Q: What does PET-OMAD-S (machine-learned potential) give for CaRuZn2 (space group P4/mmm)?
A: The shear modulus (VRH average) is 48.25 GPa, the Young's modulus E in the Hill approximation is 122.8 GPa, the elastic modulus C11 is 135.6 GPa, the elastic modulus C12 is 89.67 GPa, the elastic modulus C13 is 61.32 GPa and the elastic modulus C33 is 122.5 GPa.